{"formula": "KNa2TlBr3Cl", "sg": "Pm", "xc": "PET-OMat-S+D3(BJ) (machine-learned potential)", "isotropic shear modulus μ (Hill approximation) [GPa]": 10.11, "polycrystalline Young's modulus (Hill) [GPa]": 26.02, "highest Γ-point phonon frequency of the simulation cell [cm⁻¹]": 175.4, "enthalpy of mixing ΔH_mix from the P2/m end members KNa2TlCl4 and KNa2TlBr4 [meV/atom]": 3.726, "Hill-averaged Poisson ratio": 0.287, "speed of sound (longitudinal, polycrystalline) [km s⁻¹]": 2.924}
{"formula": "Ag2 Au9 Pd1", "sg": "C2/m, No. 12", "xc": "MACE-MPA-0 (machine-learned potential)", "isotropic shear modulus μ (Hill approximation) [GPa]": 26.80, "polycrystalline Young's modulus (Hill) [GPa]": 75.09, "Hill-averaged Poisson ratio": 0.401, "speed of sound (longitudinal, polycrystalline) [km s⁻¹]": 3.150, "transverse sound velocity vt of the polycrystalline aggregate [km s⁻¹]": 1.282, "θD^el [K]": 165.6}